DFT results

Calculations on monoclinic cesium yttrium sulfide (CsY$_{5}$S$_{8}$) (C2/m) with DFT-r2SCAN yield a unit cell volume (Z = 2) of 769.0 Å³.

Calculations on hexagonal titanium germanide (Ti$_{5}$Ge$_{3}$) (P6$_{3}$/mcm) with DFT-r2SCAN yield a unit-cell volume (16 atoms) of 256.3 Å³.

With DFT-r2SCAN, we obtain for Mg8NiAg2 (C2/m) a cell volume V of 424.6 Å³ and a number of atoms in the cell of 22.

With r2SCAN+U, we obtain for monoclinic iron aluminum oxide (FeAlO$_{3}$) (P2/c) a volume of the unit cell (40 atoms) of 372.8 Å³ and a volume per atom of 9.320 Å³.

With PET-OMAD-S (machine-learned potential), we obtain for orthorhombic Pd-Sn compound PdSn$_{4}$ (Ccce) a unit-cell volume (Z = 4) of 469.5 Å³.

Calculations on tetragonal Mg-In-Sn compound Mg$_{6}$InSn (P4/mmm) with DFT (LDA) yield a unit-cell volume of 175.8 Å³, a number of atoms in the cell of 8 and a volume per atom of 21.98 Å³.

Calculations on ZnGeN2 (R-3m) with PET-OMAD-S+D3(BJ) (machine-learned potential) yield a conventional cell volume (hexagonal axes, 12 atoms) of 111.1 Å³.

With r2SCAN+D3(BJ), we obtain for ReW3S4Te4 (Pm, no. 6) a unit cell volume (12 atoms) of 261.2 Å³ and a volume per atom of 21.76 Å³.

With DFT-r2SCAN, we obtain for Cm5Tc2O12 (C2/m) a cell volume V (38 atoms) of 535.4 Å³.

With PET-OMat-S (machine-learned potential), we obtain for rhombohedral Pb$_{2}$SSe (R$\bar{3}$m) a cell volume V (hexagonal axes) of 342.2 Å³ and a number of formula units Z of 3.

With DFT-PBEsol, we obtain for cubic palladium platinum silicide (PdPt$_{3}$Si$_{8}$) (Pm$\bar{3}$m) a volume of the unit cell of 190.4 Å³, a number of atoms in the cell of 12 and a volume per atom of 15.87 Å³.

With DFT-r2SCAN, we obtain for ErPd3S4 (Pm-3n, no. 223) a cell volume of 294.2 Å³ and a number of formula units Z of 2.

Calculations on hexagonal zinc sulfide (ZnS) (P6$_{2}$22) with PET-MAD-S 1.6+D3(BJ) (machine-learned potential) yield a cell volume (6 atoms) of 104.6 Å³ and a volume per atom of 17.44 Å³.

With DFT-r2SCAN, we obtain for Ba5MgAg4 (P4/mmm) a cell volume of 354.6 Å³ and a number of formula units Z of 1.

With DFT-PBE, we obtain for tetragonal LiBO$_{2}$ a unit cell volume of 117.3 Å³ and a number of formula units Z of 4.

With PET-OMat-S (machine-learned potential), we obtain for rhombohedral Au-Ni-Sn compound AuNiSn$_{2}$ (R3) a conventional cell volume (hexagonal axes) of 734.1 Å³ and a number of formula units Z of 9.

With DFT-PBEsol, we obtain for tetragonal Hf-Zr-Cu compound HfZr$_{4}$Cu (P4/mmm) a volume of the conventional unit cell of 121.8 Å³ and a number of atoms in the cell of 6.

With DFT-r2SCAN, we obtain for orthorhombic Ti-Mo-Co compound Ti$_{6}$MoCo$_{5}$ (Immm) (remark: doubtful) a unit cell volume (24 atoms) of 328.3 Å³.

Calculations on monoclinic GaN$_{2}$H$_{6}$F$_{3}$ (C2/m) with r2SCAN+D4 yield a volume of the conventional unit cell (Z = 2) of 192.5 Å³ and a volume per atom of 8.020 Å³.

Calculations on orthorhombic Ag-Pt-Cu-Al compound AgPtCuAl$_{5}$ (Cmcm) with DFT-r2SCAN yield a unit cell volume of 480.0 Å³ and a number of formula units Z of 4.

Calculations on orthorhombic yttrium manganese iron oxide (YMnFeO$_{5}$) (Pbam) with r2SCAN+U yield a volume of the unit cell of 354.2 Å³ and a number of formula units Z of 4.

With DFT (LDA), we obtain for monoclinic ZnCdMg$_{2}$S$_{3}$O (Pm) a volume of the conventional unit cell (Z = 1) of 153.9 Å³.

With DFT-r2SCAN, we obtain for cubic Sc-Ir-Cu compound Sc$_{2}$IrCu (Fm$\bar{3}$m) a unit cell volume (16 atoms) of 267.5 Å³ and a volume per atom of 16.72 Å³.

With DFT-r2SCAN, we obtain for tetragonal Y-Sc-Mg compound YSc$_{4}$Mg$_{5}$ (P4/mmm) a unit cell volume of 241.8 Å³ and a number of formula units Z of 1.

With DFT-r2SCAN, we obtain for tetragonal LiSi$_{2}$BO$_{6}$ (I$\bar{4}$) a unit cell volume (Z = 4) of 419.2 Å³.

Calculations on monoclinic InScSi$_{2}$O$_{7}$ (C2) with DFT-PBEsol yield a unit cell volume (Z = 2) of 260.1 Å³ and a volume per atom of 11.82 Å³.

Calculations on tetragonal Tl$_{2}$PdIr$_{2}$FeTi$_{2}$ (P$\bar{4}$m2) with PET-OMat-S (machine-learned potential) yield a volume of the conventional unit cell (8 atoms) of 129.2 Å³.

Calculations on tetragonal Nb-Cr compound NbCr$_{7}$ (I4/mmm) with HSE03 yield a volume of the unit cell (16 atoms) of 191.7 Å³.

Calculations on Sc4Pd3In (R-3m) with OFR2 yield a cell volume V (hexagonal axes, 24 atoms) of 447.5 Å³.

With r2SCAN+SOC, we obtain for Hf3SnH (Pm-3m) a unit cell volume (Z = 1) of 86.46 Å³.

Calculations on rhombohedral hafnium zirconium tantalum sulfide (HfZrTaS$_{6}$) (R3) with rev-vdW-DF2 yield a volume of the conventional unit cell (hexagonal axes, 27 atoms) of 565.1 Å³ and a volume per atom of 20.93 Å³.

Calculations on trigonal yttrium scandium indium nitride (YScInN$_{3}$) (P3m1) with AM05 yield a conventional cell volume (6 atoms) of 76.72 Å³ and a volume per atom of 12.79 Å³.